Simulation summary

G0W0@HSE06 run on orthorhombic HgBa₂S₅ (space group Pnma, orthorhombic), lattice parameters and atomic positions from r2SCAN+rVV10 finished: computed VBM–CBM gap = 3.52 eV
DFT-HSE06 run on hexagonal AlTi₂O (space group P6₃/mmc, hexagonal) finished: computed VBM–CBM gap = 0.00 eV
DFT-HSE06 run on orthorhombic ZnLa₂O₄ (space group Pnma, orthorhombic) finished: computed VBM–CBM gap = 4.40 eV
DFT-HSE06 run on monoclinic Zn₂Ca₄N₂AsP (space group Pm, monoclinic), with the lattice vectors of Sr₄Zn₂N₂AsP finished: computed VBM–CBM gap = 1.28 eV
DFT-r2SCAN run on rhombohedral CaGeTe₂ (space group R-3m, rhombohedral) finished: computed VBM–CBM gap = 1.79 eV
DFT-HSE06 run on tetragonal MoNbN (space group P4/nmm, tetragonal) finished: computed VBM–CBM gap = 0.00 eV
r2SCAN+rVV10 run on monoclinic NbS₂Cl₂ (space group C2/m, monoclinic) finished: computed VBM–CBM gap = 1.64 eV; vs measured: band gap 1.89 eV (single crystal, 298 K, indirect, optical absorption)
AM05 run on cubic PbPdMgLi (space group F-43m, cubic) finished: computed VBM–CBM gap = 0.00 eV
DFT-r2SCAN run on tetragonal Co₆SiSb (space group P4/mmm, tetragonal), -1.5% uniaxial deformation along [001] finished: computed VBM–CBM gap = 0.00 eV
DFT-HSE06 run on C16H8S4Se4 (space group P-1) finished: computed VBM–CBM gap = 3.42 eV
DFT-HSE06 run on tetragonal Ti₈Mo (space group I4/mmm, tetragonal) finished: computed VBM–CBM gap = 0.00 eV
DFT-r2SCAN run on hexagonal Mo₆ZrP₄ (space group P-6m2, hexagonal), with the lattice vectors of ZrFe₆P₄ finished: computed VBM–CBM gap = 0.00 eV